Calculated properties

At the DFT (r2SCAN) level, a neutral native magnesium interstitial in tetragonal Mg₂ZnGa₉ (P4/mmm, tetragonal) (24-atom supercell) shows a density of states within about 0.4 eV of the Fermi level of 0.293 states/eV per atom. At the r2SCAN-L level, rhombohedral Zr₃Pd₄ (R3̄, rhombohedral) shows a density of states within about 0.4 eV of the Fermi level of 0.799 states/eV per atom. According to rev-vdW-DF2, a neutral native sulfur interstitial in trigonal Hf₃ZrS₅Te₃ (P3m1, trigonal) (48-atom supercell) has a density of states within about 0.4 eV of the Fermi level of 0.214 states/eV per atom. At the hybrid DFT (HSE06) level, Ge3Si5C6 (Cm) shows a density of states within about 0.4 eV of the Fermi level of 0.097 states/eV per atom. According to v2-sregTM, monoclinic FeAgCuO₄ (C2/c, monoclinic) has a density of states within about 0.4 eV of the Fermi level of 0.402 states/eV per atom, a spin polarisation near the Fermi level of -63.60 % and a largest spin moment on one atom of 1.921 μB. At the AM05 level, Au substituting for Ru (next to 4 Al, 1 Pt, 5 Ru and 4 Ti) in TiRu2Pt2Al3 (P4mm) (1 in 8) shows a density of states within about 0.4 eV of the Fermi level of 0.435 states/eV per atom. At the DFT (r2SCAN) level, tetragonal Pd₂Pt₂NiCu₃ (P4mm, tetragonal) (1/1 SL) shows a density of states within about 0.4 eV of the Fermi level of 0.740 states/eV per atom, a spin polarisation near the Fermi level of -29.74 %, a largest spin moment on one atom of 1.106 μB and an orbital moment of the most magnetic element of 0.073 μB. According to r2SCAN-L, monoclinic TaNb₂In (P2/m, monoclinic) (1/1 SL) has a density of states within about 0.4 eV of the Fermi level of 0.713 states/eV per atom. According to BEEF-vdW, a neutral oxygen interstitial in orthorhombic PdAu₃ (Pmm2, orthorhombic) (32-atom supercell) has a density of states within about 0.4 eV of the Fermi level of 0.389 states/eV per atom. According to DFT (r2SCAN), orthorhombic TaW₂Mo (Immm, orthorhombic) has a density of states within about 0.4 eV of the Fermi level of 0.412 states/eV per atom. According to optB88-vdW, monoclinic NbPd₅ (C2/m, monoclinic) has a density of states within about 0.4 eV of the Fermi level of 0.826 states/eV per atom. At the HSEsol level, rhombohedral TaNb₂WS₈ (R3m, rhombohedral) shows a density of states within about 0.4 eV of the Fermi level of 0.441 states/eV per atom.